First-principles data

Compound  Symmetry  Method  Result
monoclinic ordered LiHgTe0.5Se0.5  C2/m  PET-MAD-S 1.6 (machine-learned potential)  conventional cell volume 641.9 Å³; number of atoms in the cell 24; volume per atom 26.75 Å³
In5NP4  R3m  r2SCAN  conventional cell volume (hexagonal axes) 708.9 Å³; number of atoms in the cell 30
NbAuB  P-62m  r2SCAN  volume of the unit cell (Z = 3) 121.5 Å³
tetragonal B4P2BiSb  P-4m2  HISS  cell volume 118.0 Å³; number of atoms in the cell 8
rhombohedral AuPt2Ba3As3  R32  HSE06  conventional cell volume (hexagonal axes) 716.3 Å³; number of formula units Z 3
rhombohedral ordered In1.5Al0.5O3  R32  PBEsol  unit-cell volume (hexagonal axes) 698.5 Å³; number of atoms in the cell 60
monoclinic SnTiSSe3  Pm  PBE+D3(BJ)  unit-cell volume (Z = 1) 137.4 Å³; volume per atom 22.90 Å³
Ga27As26S  F-43m  r2SCAN  cell volume V 4931 Å³; number of formula units Z 4
cubic SnPd2Li  Fm-3m  LAK  unit cell volume 268.0 Å³; number of formula units Z 4
PbAsO3  Fm-3m  MACE-MPA-0 (machine-learned potential)  unit cell volume 528.5 Å³; number of atoms in the cell 40
cubic Pd3La3Te4  I-43d  r2SCAN+rVV10  unit-cell volume (40 atoms) 1011 Å³
Ni3Sb2Se2  C2/m  r2SCAN  unit-cell volume (Z = 2) 250.5 Å³
MoAl4C3  R-3m  r2SCAN  volume of the unit cell (hexagonal axes) 1180 Å³; number of formula units Z 12
tetragonal Ga2AgRh2  P4/mbm  PBEsol  unit-cell volume (Z = 2) 145.4 Å³
3R-silver gallium oxide  -  PBEsol  unit cell volume (hexagonal axes, Z = 3) 143.2 Å³
rhombohedral RhBi6O12  R-3  r2SCAN  volume of the unit cell (hexagonal axes, Z = 3) 847.0 Å³
trigonal Sn2Pb3MgS6  P3m1  r2SCAN  conventional cell volume (Z = 1) 293.0 Å³
trigonal As3Ga3N4Sb2  P3m1  r2SCAN+rVV10  volume of the unit cell 205.6 Å³; number of formula units Z 1; volume per atom 17.13 Å³
NbCu2  P6/mmm  MACE-MPA-0 (machine-learned potential)  unit cell volume (3 atoms) 41.96 Å³
ZrSSe  P21/m  r2SCAN+D3(BJ)  cell volume (6 atoms) 145.7 Å³; volume per atom 24.28 Å³
tetragonal Ag4Pt5  I4/mmm  EAM (force field)  unit cell volume 275.0 Å³; number of atoms in the cell 18; volume per atom 15.28 Å³
trigonal Zn2Ag2ZrSr  P-3m1  GAM  conventional cell volume 141.2 Å³; number of atoms in the cell 6
tetragonal AgY5  P4/mmm  vdW-DF3-opt1  volume of the unit cell (Z = 1) 169.9 Å³; volume per atom 28.32 Å³
Cs2SiO2S  C2/m  r2SCAN+rVV10  unit cell volume (24 atoms) 618.7 Å³; volume per atom 25.78 Å³